Crystal & Symmetry & Case & Functional & Remark & Result \\
\hline
half-Heusler CuMgBi & F-43m & - & PBEsol & - & lowest zone-center optical phonon frequency (negative if imaginary) 142.9 cm-1 \\
Sr$_2$MgB$_2$O$_6$ & R-3m & - & r2SCAN & has imaginary modes & electronic dielectric constant 3.05; refractive index 1.75; optical anisotropy Δn 0.097; sub-bandgap reflectance 0.074; electronic polarisability 12.0 Å³ per formula unit; ω$_{LO}$,max 1384 cm-1 \\
(001) intermetallic CoPt surface & P4/nmm & 14.4 Å film & MS1 & doubtful: it includes the strain energy of another functional's geometry & surface energy 2.09 J/m^2 \\
β-Zn2V2O7 & C2/m & - & r2SCAN & - & average QTAIM charge of Zn 1.45 e; average QTAIM charge of V 2.31 e; average QTAIM charge of O -1.07 e \\
CdAt & P-3m1 & - & HSE06 & - & calculated energy band gap 1.49 eV \\
sodium barium copper fluoride NaBaCuF$_6$ & P312 & - & r2SCAN & - & electron effective mass in the ab plane 23 m₀ \\
yttrium platinum copper germanide Y$_2$PtCu$_3$Ge$_4$ & P-4m2 & - & r2SCAN & - & unscreened free-carrier plasma energy ħω_p 4.71 eV; lowest principal unscreened plasma frequency 4.21 eV; lowest bulk plasmon energy 15.67 eV; plasmonic FOM (−Re ε/Im ε) at 633 nm 0.22; solar absorptance of an opaque sample 38 %; VLT (10 nm film) 28 % \\
Cs$_2$Ge$_4$O$_7$ & P-3m1 & - & r2SCAN & - & Cs 5p PDOS per atom integrated over occupied states 5.9; occupied Cs 5p band centre relative to the VBM -7.43 eV; Ge 4s PDOS per atom integrated over occupied states 1.0; occupied Ge 4s band centre relative to the VBM -5.47 eV; Ge 4p PDOS per atom integrated over occupied states 1.2; occupied Ge 4p band centre relative to the VBM -3.80 eV \\